Simulation summary

At the DFT-r2SCAN level, rhombohedral Mn₃Na₃Se₈V [R-3m] shows a net magnetic moment of 13.00 μB per formula unit.

According to r2SCAN+U, CuMgPdF6 [P42nm] has a net moment per formula unit of 0.00 μB.